Computed values

Formula, Space group, System, Method, Remark, Result
Ca2MnO4, I4/mmm, -, HSE, -, computed E_g^dir 2.56 eV
GaMg2SbN4, Pmn21, Li_{Mg} defect, r²SCAN with HSE06 band edges, further charges may be stable, "zero-phonon line energy E_ZPL for capture of an electron by the defect with charge 0 1.65 eV; relaxation energy E_rel (electron capture, initial charge 0) 0.51 eV; average vibrational quantum for electron capture by a centre of charge 0 57 meV; HR factor S, lower limit (e⁻ capture, charge state 0) 8.9; classical NMP barrier (e⁻ capture, initial charge state 0) 0.64 eV; emission maximum assuming radiative electron capture by a center of charge 0 1.14 eV"
BNH5Cl, Cmc21, -, HSE06+BSE, -, ground-state direct-exciton binding energy 1.724 eV; lowest bright exciton energy 5.599 eV; strong-absorption onset (α = 10 μm⁻¹) 6.141 eV; reflectance at 589 nm 7.310 %; index of refraction n for 589 nm light 1.741
CrIn3Tl3Cl8, C2/m, -, r²SCAN+U+rVV10, -, magnetic moment 0.00 μ_B/atom